formula  space group  method  remark  result
VWMoSi6  Fmm2, No. 42  PET-MAD-S 1.6 (machine-learned potential)  -  unit-cell volume 468.0 Å³; number of atoms in the cell 36; volume per atom 13.00 Å³
PtZn2Ga  P63/mmc, No. 194  DFT-r2SCAN  -  volume of the unit cell (Z = 2) 125.0 Å³
MgCaZn3Se5  Imm2, No. 44  DFT-PBEsol  -  unit cell volume (20 atoms) 503.0 Å³; volume per atom 25.15 Å³
Li2NiMn3O8  R-3m, No. 166  DFT-PBE  not the ground state  cell volume V (hexagonal axes, Z = 3) 418.4 Å³
RbAs3O4Cl2  P1  r2SCANh  -  cell volume V 223.2 Å³; number of formula units Z 1
Rb3Na2UF9  P-3m1  r2SCAN+U  -  conventional cell volume 271.4 Å³; number of atoms in the cell 15
Ti3Ga3Al2  Pmmm  DFT-r2SCAN  -  conventional cell volume 124.6 Å³; number of atoms in the cell 8
Cd2BiBr  P-6m2, No. 187  DFT (LDA)  -  conventional cell volume 108.0 Å³; number of atoms in the cell 4
K2NaUF6  Fm-3m  DFT-PBEsol  -  conventional cell volume 733.4 Å³; number of formula units Z 4
ZnGeO3 ilmenite  -  DFT-r2SCAN  -  volume of the unit cell (hexagonal axes, Z = 6) 295.8 Å³
CdSe  R3m, No. 160  PET-MAD-S 1.6 (machine-learned potential)  -  unit-cell volume (hexagonal axes, 36 atoms) 1039 Å³
MoPdNi4  F-43m, No. 216  DFT-PBEsol  -  unit cell volume 280.6 Å³; number of atoms in the cell 24
Ba2AuO2Br  R-3m, No. 166  DFT-PBEsol  -  conventional cell volume (hexagonal axes) 479.6 Å³; number of formula units Z 3
MgPtSi  P213  DFT-r2SCAN  -  volume of the unit cell (Z = 4) 222.2 Å³
NaPb2GaO4  I-42m  DFT (LDA)  -  cell volume V (Z = 2) 267.7 Å³
ZrAu2Ga  Fm-3m, No. 225  DFT-r2SCAN  -  volume of the unit cell (Z = 4) 290.1 Å³; volume per atom 18.13 Å³
Ti4CN3  Amm2, No. 38  SevenNet-l3i5 (machine-learned potential)  -  cell volume 163.7 Å³; number of formula units Z 2; volume per atom 10.23 Å³
rutile PbO2  -  DFT-PBEsol  -  unit cell volume 85.29 Å³; number of atoms in the cell 6
Ga3NAs2  I-4m2, No. 119  DFT (LDA)  -  unit cell volume (12 atoms) 217.2 Å³; volume per atom 18.10 Å³
hexagonal Y2O3  P-3m1, No. 164  MACE-MPA-0 (machine-learned potential)  -  volume of the unit cell (5 atoms) 69.31 Å³
ZrTaTe6  P21/m  r2SCAN+rVV10  -  volume of the conventional unit cell 458.9 Å³; number of formula units Z 2
CaMgZn2Al  I-4m2  SevenNet-l3i5 (machine-learned potential)  -  cell volume 208.6 Å³; number of atoms in the cell 10
Ge2Ga2S5  P-3m1, No. 164  DFT (LDA)  -  volume of the unit cell (9 atoms) 163.5 Å³
HfNbW2Si2  Amm2, No. 38  DFT-PBEsol  -  unit cell volume 189.7 Å³; number of formula units Z 2
Na2AlCrF8  Cmmm, No. 65  r2SCAN+U  -  volume of the unit cell (Z = 2) 289.4 Å³
CuAu3  P4/mmm  DFT-r2SCAN  -  unit cell volume (Z = 1) 64.20 Å³
Ne2MoS2  P3m1, No. 156  r2SCAN+rVV10  -  cell volume V (Z = 1) 95.05 Å³
LaRhIn2  Cmcm  DFT-r2SCAN  -  unit-cell volume (Z = 4) 371.7 Å³
EuGe2-type CaSi2  -  DFT-PBE  -  unit cell volume (3 atoms) 64.82 Å³
ZrSn2S3Se3  Cm, No. 8  MACE-MPA-0+D3(BJ) (machine-learned potential)  -  volume of the unit cell 422.4 Å³; number of atoms in the cell 18; volume per atom 23.46 Å³
Cs2PbBrCl2I  Imm2, No. 44  DFT-PBEsol  -  unit cell volume (14 atoms) 595.7 Å³
Y4CoSc3W4O24  Cc  r2SCAN+rVV10  -  cell volume V 1691 Å³; number of atoms in the cell 144